{"formula": "K2TlInSe4", "sg": "I-4", "xc": "r2SCAN+rVV10", "conduction-band density-of-states effective mass [m0]": 0.32, "conduction band effective density of states Nc at 300 K [cm^-3]": 4.6e+18, "energy separation to the next conduction band [eV]": 1.74, "hole effective mass [m0]": 0.65, "hole DOS mass mdh [m0]": 0.72, "hole effective density of states (Nv) at 300 K [cm^-3]": 1.5e+19}
{"formula": "NaH2PO4·2H2O", "sg": "P212121", "xc": "DFT (r2SCAN)", "conduction-band density-of-states effective mass [m0]": 0.53, "conduction band effective density of states Nc at 300 K [cm^-3]": 9.8e+18, "energy separation to the next conduction band [eV]": 1.05, "hole effective mass [m0]": 24, "hole DOS mass mdh [m0]": 15, "hole effective density of states (Nv) at 300 K [cm^-3]": 1.5e+21}
{"formula": "Rb2Y2TeS3", "sg": "P3m1", "xc": "r2SCAN+rVV10", "conduction-band density-of-states effective mass [m0]": 1.4, "conduction band effective density of states Nc at 300 K [cm^-3]": 4.2e+19, "energy separation to the next conduction band [eV]": 0.22, "hole effective mass [m0]": 0.73, "hole DOS mass mdh [m0]": 1.9, "hole effective density of states (Nv) at 300 K [cm^-3]": 6.5e+19}
{"formula": "C7H5FN2S", "sg": "P21/c", "xc": "r2SCAN+rVV10", "conduction-band density-of-states effective mass [m0]": 15, "conduction band effective density of states Nc at 300 K [cm^-3]": 1.5e+21, "energy separation to the next conduction band [eV]": 0.00, "hole effective mass [m0]": 4.6, "hole DOS mass mdh [m0]": 4.9, "hole effective density of states (Nv) at 300 K [cm^-3]": 2.8e+20}
{"formula": "BaZn3Sn4O12", "sg": "Im-3", "xc": "DFT (r2SCAN)", "conduction-band density-of-states effective mass [m0]": 0.24, "conduction band effective density of states Nc at 300 K [cm^-3]": 2.9e+18, "energy separation to the next conduction band [eV]": 4.84, "hole effective mass [m0]": 7.1, "hole DOS mass mdh [m0]": 27, "hole effective density of states (Nv) at 300 K [cm^-3]": 3.6e+21}
{"formula": "Ra2ScNbO6", "sg": "Fm-3m", "xc": "DFT (r2SCAN)", "conduction-band density-of-states effective mass [m0]": 5.6, "conduction band effective density of states Nc at 300 K [cm^-3]": 3.4e+20, "energy separation to the next conduction band [eV]": 0.00, "hole effective mass [m0]": 2.4, "hole DOS mass mdh [m0]": 11, "hole effective density of states (Nv) at 300 K [cm^-3]": 8.7e+20}
{"formula": "MnPtO4", "sg": "P21/c", "xc": "r2SCAN+U", "conduction-band density-of-states effective mass [m0]": 1.1, "conduction band effective density of states Nc at 300 K [cm^-3]": 3.1e+19, "gap to the next-higher conduction band in the same spin channel [eV]": 0.09, "hole effective mass [m0]": 3.1, "hole DOS mass mdh [m0]": 4.7, "hole effective density of states (Nv) at 300 K [cm^-3]": 2.5e+20}
{"formula": "Ca2CeWO6", "sg": "R-3", "xc": "r2SCAN+U", "conduction-band density-of-states effective mass [m0]": 2.2, "conduction band effective density of states Nc at 300 K [cm^-3]": 8e+19, "gap to the next-higher conduction band in the same spin channel [eV]": 0.00, "energy distance to the bottom of the conduction band of opposite spin [eV]": 0.40, "hole DOS mass mdh [m0]": 27, "hole effective density of states (Nv) at 300 K [cm^-3]": 3.5e+21}
{"formula": "K3TlI4", "sg": "I4/mmm", "xc": "r2SCAN+rVV10", "conduction-band density-of-states effective mass [m0]": 0.80, "conduction band effective density of states Nc at 300 K [cm^-3]": 1.8e+19, "energy separation to the next conduction band [eV]": 0.06, "hole effective mass [m0]": 0.57, "hole DOS mass mdh [m0]": 1.7, "hole effective density of states (Nv) at 300 K [cm^-3]": 5.3e+19}
{"formula": "Gd2Ni2O5", "sg": "P4/mmm", "xc": "r2SCAN+U", "conduction-band density-of-states effective mass [m0]": 0.88, "conduction band effective density of states Nc at 300 K [cm^-3]": 2.1e+19, "gap to the next-higher conduction band in the same spin channel [eV]": 0.61, "hole effective mass [m0]": 1.0, "hole DOS mass mdh [m0]": 4.5, "hole effective density of states (Nv) at 300 K [cm^-3]": 2.4e+20}
{"formula": "RbTaCl6", "sg": "C2/c", "xc": "r2SCAN+rVV10", "conduction-band density-of-states effective mass [m0]": 3.9, "conduction band effective density of states Nc at 300 K [cm^-3]": 1.9e+20, "energy separation to the next conduction band [eV]": 0.00, "hole effective mass [m0]": 6.7, "hole DOS mass mdh [m0]": 16, "hole effective density of states (Nv) at 300 K [cm^-3]": 1.7e+21}
{"formula": "PbCd2Cl6", "sg": "P-31m", "xc": "r2SCAN+rVV10", "conduction-band density-of-states effective mass [m0]": 2.9, "conduction band effective density of states Nc at 300 K [cm^-3]": 1.2e+20, "energy separation to the next conduction band [eV]": 0.00, "hole effective mass [m0]": 1.2, "hole DOS mass mdh [m0]": 2.0, "hole effective density of states (Nv) at 300 K [cm^-3]": 7.2e+19}
{"formula": "C34H26F2N10O4Pd", "sg": "P-1", "xc": "r2SCAN+rVV10", "conduction-band density-of-states effective mass [m0]": 7.2, "conduction band effective density of states Nc at 300 K [cm^-3]": 4.8e+20, "energy separation to the next conduction band [eV]": 0.12, "hole effective mass [m0]": 3.6, "hole DOS mass mdh [m0]": 4.4, "hole effective density of states (Nv) at 300 K [cm^-3]": 2.3e+20}
{"formula": "CaSF", "sg": "I4/mmm", "xc": "DFT (r2SCAN)", "conduction-band density-of-states effective mass [m0]": 1.2, "conduction band effective density of states Nc at 300 K [cm^-3]": 3.3e+19, "energy separation to the next conduction band [eV]": 0.72, "hole effective mass [m0]": 1.5, "hole DOS mass mdh [m0]": 5.5, "hole effective density of states (Nv) at 300 K [cm^-3]": 3.3e+20}
{"formula": "K3CuO2", "sg": "P41212", "xc": "DFT (r2SCAN)", "conduction-band density-of-states effective mass [m0]": 0.68, "conduction band effective density of states Nc at 300 K [cm^-3]": 1.4e+19, "energy separation to the next conduction band [eV]": 0.30, "hole DOS mass mdh [m0]": 30, "hole effective density of states (Nv) at 300 K [cm^-3]": 4.1e+21, "energy spacing of the two uppermost valence bands [eV]": 0.00}
{"formula": "Rb3NdAc2S6", "sg": "C2/m", "xc": "r2SCAN+rVV10", "conduction-band density-of-states effective mass [m0]": 1.2, "conduction band effective density of states Nc at 300 K [cm^-3]": 3.5e+19, "energy separation to the next conduction band [eV]": 0.35, "hole effective mass [m0]": 1.8, "hole DOS mass mdh [m0]": 3.2, "hole effective density of states (Nv) at 300 K [cm^-3]": 1.4e+20}
{"formula": "Ba2Sc2(B2O5)(BO3)2", "sg": "C2/c", "xc": "DFT (r2SCAN)", "conduction-band density-of-states effective mass [m0]": 3.3, "conduction band effective density of states Nc at 300 K [cm^-3]": 1.5e+20, "energy separation to the next conduction band [eV]": 0.78, "hole effective mass [m0]": 3.3, "hole DOS mass mdh [m0]": 5.3, "hole effective density of states (Nv) at 300 K [cm^-3]": 3e+20}
{"formula": "Rb4U3NpO12", "sg": "I4/mmm", "xc": "r2SCAN+U", "conduction-band density-of-states effective mass [m0]": 14, "conduction band effective density of states Nc at 300 K [cm^-3]": 1.3e+21, "gap to the next-higher conduction band in the same spin channel [eV]": 0.15, "hole DOS mass mdh [m0]": 18, "hole effective density of states (Nv) at 300 K [cm^-3]": 1.9e+21, "valence-band separation Ev1 − Ev2 within the VBM spin channel [eV]": 0.39}
{"formula": "BaCa2MgTe4", "sg": "Cmcm", "xc": "r2SCAN+rVV10", "conduction-band density-of-states effective mass [m0]": 0.43, "conduction band effective density of states Nc at 300 K [cm^-3]": 7.1e+18, "energy separation to the next conduction band [eV]": 0.26, "hole effective mass [m0]": 0.62, "hole DOS mass mdh [m0]": 0.78, "hole effective density of states (Nv) at 300 K [cm^-3]": 1.7e+19}
{"formula": "LiSr2OsN4", "sg": "P21/m", "xc": "DFT (r2SCAN)", "conduction-band density-of-states effective mass [m0]": 8.0, "conduction band effective density of states Nc at 300 K [cm^-3]": 5.6e+20, "gap to the next-higher conduction band in the same spin channel [eV]": 0.00, "hole effective mass [m0]": 3.6, "hole DOS mass mdh [m0]": 8.4, "hole effective density of states (Nv) at 300 K [cm^-3]": 6.1e+20}
{"formula": "Na2CdFeCl6", "sg": "P1", "xc": "r2SCAN+U", "conduction-band density-of-states effective mass [m0]": 2.7, "conduction band effective density of states Nc at 300 K [cm^-3]": 1.1e+20, "gap to the next-higher conduction band in the same spin channel [eV]": 0.13, "hole effective mass [m0]": 40, "hole DOS mass mdh [m0]": 14, "hole effective density of states (Nv) at 300 K [cm^-3]": 1.4e+21}
{"formula": "BaSi7N10", "sg": "Pc", "xc": "DFT (r2SCAN)", "conduction-band density-of-states effective mass [m0]": 0.89, "conduction band effective density of states Nc at 300 K [cm^-3]": 2.1e+19, "energy separation to the next conduction band [eV]": 0.38, "hole effective mass [m0]": 2.7, "hole DOS mass mdh [m0]": 3.5, "hole effective density of states (Nv) at 300 K [cm^-3]": 1.6e+20}
{"formula": "CaMnO2", "sg": "Pmmn", "xc": "r2SCAN+U", "conduction-band density-of-states effective mass [m0]": 0.38, "conduction band effective density of states Nc at 300 K [cm^-3]": 5.9e+18, "gap to the next-higher conduction band in the same spin channel [eV]": 0.43, "hole effective mass [m0]": 4.6, "hole DOS mass mdh [m0]": 9.3, "hole effective density of states (Nv) at 300 K [cm^-3]": 7.1e+20}
{"formula": "ZnMoF6", "sg": "R-3", "xc": "r2SCAN+U", "conduction-band density-of-states effective mass [m0]": 21, "conduction band effective density of states Nc at 300 K [cm^-3]": 2.5e+21, "gap to the next-higher conduction band in the same spin channel [eV]": 2.57, "energy distance to the bottom of the conduction band of opposite spin [eV]": 1.14, "hole effective mass [m0]": 8.0, "hole DOS mass mdh [m0]": 15}